{"compound": "Ba2GdAmO6", "space_group": "Fm-3m", "method": "r²SCAN", "largest spin moment within a sphere [μB]": 6.82}
{"compound": "Rb2Ag3In", "space_group": "Pmma", "method": "r²SCAN", "shear modulus [GPa]": 14, "Young's modulus [GPa]": 36}
{"compound": "Sc4Ru2RhIn", "space_group": "R-3m", "method": "r²SCAN", "states at the Fermi level [per eV per atom]": 0.61}
{"compound": "BaAg2GeTeS3", "space_group": "P1", "method": "r2SCAN and r2SCAN+rVV10", "remark": "signs depend on the cell's orientation", "Pockels coefficient (r51) [pm/V]": 2.98, "Pockels coefficient (r22) [pm/V]": 2.94, "Pockels coefficient (r52) [pm/V]": -2.75, "Pockels coefficient (r31) [pm/V]": -1.58, "Pockels coefficient (r42) [pm/V]": -1.45, "Pockels coefficient (r21) [pm/V]": -1.36}